{"formula": "Cs5KAsI3", "sg": "P21/m, monoclinic", "xc": "DFT-r2SCAN", "calculated lowest direct bandgap [eV]": 0.06}
{"formula": "RbZnNiCl6", "sg": "C2", "xc": "DFT-HSE06", "calculated lowest direct bandgap [eV]": 1.50}